1. tetragonal Ti<sub>5</sub>FeCo<sub>4</sub> [P4/mmm]: r2SCAN theoretical band gap 0.0 eV